Simulation summary

DFT (r2SCAN) predicts that Be migration by the interstitial mechanism in Si2N2O (Cmc21) (orthorhombic, charge +2) has a migration barrier (along [0 0 1]) of 0.96 eV, a upper bound on the migration barrier (within the (1 0 0) plane) of 2.04 eV and a upper bound on the migration barrier (in all three dimensions) of 3.92 eV.
hybrid DFT (HSE06) gives antimony interstitial migration in corundum aluminum(III) oxide (charge state -1) (remark: In r2SCAN a form with the displaced host atom further from the guest, or the host further rearranged, lies up to 0.2 eV below the lowest compact form) a migration barrier (in all three dimensions) of 1.03 eV.
hybrid DFT (HSE06) gives diffusion of the S_Si-Va_Si complex in diamond-cubic elemental silicon (charge state 0) (remark: By r2SCAN's final energies the form with 2 unpaired electrons is 0.03 eV lower, but its own barrier failed a test; By HSE06's final energies the form with 2 unpaired electrons is 0.12 eV lower, but its own barrier failed a test; this method missed its lab check) a migration barrier (in all three dimensions) of 2.03 eV.
DFT (r2SCAN) gives silver interstitial migration in cuprite red copper oxide (charge state 0, unpaired electrons: 1) (remark: The search reached its limit of time before it had tried every likely hop, so a lower path is likelier than usual; The lowest form's or the saddle's largest moves, in the smaller cell and then in HSE06, add up to over 0.8 Å, so HSE06's value is less sure) a migration barrier (in all three dimensions) of 0.36 eV.
RPA+ on HSE06's orbitals predicts that Si migration by the interstitial mechanism in MoS2 (bulk 2H, charge +2) (remark: The program warned of gap_may_close; this method missed its lab check) has a migration barrier (within the (0 0 1) plane) of 1.25 eV.
hybrid DFT (HSE06) predicts that F migration by the interstitial mechanism in Sc2O3 (Ia-3) (bixbyite, charge -1) has a migration barrier (in all three dimensions) of 2.12 eV.
RPA+ on HSE06's orbitals gives ruthenium interstitial migration in zinc blende gallium monoarsenide (charge state 0, unpaired electrons: 2) (remark: The search reached its limit of time before it had tried every likely hop, so a lower path is likelier than usual) a migration barrier (in all three dimensions) of 0.89 eV.
DFT (r2SCAN) predicts that Zn migration by the interstitial mechanism in ZrO2 (monoclinic, charge +2) (remark: this method missed its lab check) has a migration barrier (within the (1 0 0) plane) of 2.11 eV.
r2SCAN+rVV10 on a learned potential's paths predicts that sodium vacancy (Va_Na) diffusion in NaGaCl4 (sodium tetrachlorogallate) (P212121) (ion charge: 1, path: the easiest) has a migration barrier of 0.60 eV.
CCSD(T) embedded in RPA+ predicts that hafnium interstitial migration in zinc blende indium monophosphide (charge state +4) has a migration barrier (in all three dimensions) of 2.55 eV.
hybrid DFT (HSE06) predicts that phosphorus interstitial migration in rhombohedral yttrium oxide fluoride (charge state -1) (remark: this method missed its lab check) has a migration barrier (in all three dimensions) of 1.15 eV.
hybrid DFT (HSE06) predicts that palladium interstitial migration in ordered ferroelectric hafnium zirconate (charge state +2) has a migration barrier (along [1 0 0]) of 2.19 eV.
hybrid DFT (HSE06) predicts that Sb migration by the interstitial mechanism in ZrSiO4 (I41/amd) (zircon-type, charge -1) has a migration barrier (along [0 0 1]) of 0.38 eV.
RPA+ on r2SCAN's orbitals gives boron interstitial migration in zinc blende gallium monophosphide (charge state +1) a migration barrier (in all three dimensions) of 0.82 eV.
r2SCAN on a learned potential's paths gives oxygen vacancy (Va_O) diffusion in SrRuO3 (monostrontium ruthenate) (Pnma) (path: the easiest) a migration barrier of 1.73 eV.
DFT (r2SCAN) predicts that copper interstitial migration in rutile titanium(IV) oxide (charge state +2, unpaired electrons: 1) (remark: this method missed its lab check) has a migration barrier (along [0 0 1]) of 0.30 eV.
RPA+ on HSE06's orbitals predicts that titanium interstitial migration in zinc blende boron monoarsenide (charge state +1, unpaired electrons: 3) (remark: If the spin changes on the way, to 1 unpaired electrons, the barrier in r2SCAN could be as low as 2.75 eV; If the spin changes on the way, to 1 unpaired electrons, the barrier in HSE06 could be as low as 2.76 eV; this method missed its lab check) has a migration barrier (in all three dimensions) of 3.37 eV.
DFT (r2SCAN) gives nitrogen interstitial migration in hexagonal lanthanum sesquioxide (charge state +3) (remark: this method missed its lab check) a migration barrier (within the (0 0 1) plane) of 0.56 eV.
hybrid DFT (HSE06) gives diffusion of the Sn_Ga-Va_Ga complex in wurtzite gallium mononitride (charge state -2) (remark: this method missed its lab check) a migration barrier (within the (0 0 1) plane) of 2.43 eV.
DFT (r2SCAN) predicts that nitrogen interstitial migration in bulk 2H-tungsten(IV) selenide (charge state 0, unpaired electrons: 1) has a migration barrier (within the (0 0 1) plane) of 2.17 eV and a upper bound on the migration barrier (in all three dimensions) of 3.37 eV.
DFT (r2SCAN) gives chromium interstitial migration in rock salt magnesium monoxide (charge state +3, unpaired electrons: 3) (remark: 1 of the search's elastic bands or relaxations gave no result, which could hide a lower path; In r2SCAN a form with the displaced host atom further from the guest, or the host further rearranged, lies up to 0.8 eV below the lowest compact form) a migration barrier (in all three dimensions) of 1.50 eV.
hybrid DFT (HSE06) gives sodium interstitial migration in rhombohedral lithium metatantalate (charge state +1) a migration barrier (in all three dimensions) of 2.28 eV.
hybrid DFT (HSE06) gives sodium interstitial migration in 3C-carborundum (charge state +1) (remark: this method missed its lab check) a migration barrier (in all three dimensions) of 1.97 eV.
r2SCAN on a learned potential's paths gives Mg migration by the interstitial mechanism in CaMg2 (P63/mmc) (path: the easiest) a migration barrier of 0.11 eV.